Computed values

Formula & Space group & Method & Result \\
\hline
intermetallic Cu7ZnAl4 & P-1, No. 2 & DFT (r2SCAN) & ρλ along the worst axis 13.8 ×10⁻¹⁶ Ω m² \\
strontium indium phosphide (SrInP) & Pnma, No. 62 & r²SCAN+rVV10 & ρλ along the worst axis 260 ×10⁻¹⁶ Ω m² \\
RhPd2Zn5 & I4/mmm & DFT (r2SCAN) & ρλ along the worst axis 13.9 ×10⁻¹⁶ Ω m² \\
MgAgAu2 & I4/mmm & DFT (r2SCAN) & ρλ along the worst axis 9.34 ×10⁻¹⁶ Ω m² \\
intermetallic Ca4Rh & I41/amd, No. 141 & DFT (r2SCAN) & ρλ along the worst axis 33.2 ×10⁻¹⁶ Ω m² \\
manganese niobium sulfide (MnNbS5) & P21/m, No. 11 & r²SCAN+rVV10 & ρλ along the worst axis 438 ×10⁻¹⁶ Ω m² \\
intermetallic Zr3Fe2Co & P4/mmm, No. 123 & DFT (r2SCAN) & ρλ along the worst axis 13.3 ×10⁻¹⁶ Ω m²; degree of transport spin polarisation 37 % \\
IrPt & R-3m & DFT (r2SCAN) & ρλ along the worst axis 6.14 ×10⁻¹⁶ Ω m² \\
Ni2PdGe4 & R-3m & DFT (r2SCAN) & ρλ along the worst axis 23.9 ×10⁻¹⁶ Ω m² \\
molybdenum manganese aluminum carbide (Mo4Mn2Al3C3) & C2/c, No. 15 & DFT (r2SCAN) & ρλ along the worst axis 28.4 ×10⁻¹⁶ Ω m²; degree of transport spin polarisation -25 % \\
intermetallic Sc5Hf5Sn6 & Amm2, No. 38 & DFT (r2SCAN) & ρλ along the worst axis 53.1 ×10⁻¹⁶ Ω m² \\
intermetallic CrAu5 & Cmmm, No. 65 & DFT (r2SCAN) & ρλ along the worst axis 20.3 ×10⁻¹⁶ Ω m² \\
nickel rhodium germanide (Ni2RhGe) & Fmmm, No. 69 & DFT (r2SCAN) & ρλ along the worst axis 29.4 ×10⁻¹⁶ Ω m²; degree of transport spin polarisation 9 % \\
CrTlBrCl2 & P4/mmm, No. 123 & r²SCAN+U+rVV10 & ρλ along the worst axis 55.4 ×10⁻¹⁶ Ω m²; degree of transport spin polarisation 100 % \\
intermetallic Y2PtGa & P4/mmm, No. 123 & DFT (r2SCAN) & ρλ along the worst axis 25.1 ×10⁻¹⁶ Ω m² \\
VPN3 & Amm2, No. 38 & DFT (r2SCAN) & ρλ along the worst axis 404 ×10⁻¹⁶ Ω m²; degree of transport spin polarisation 29 % \\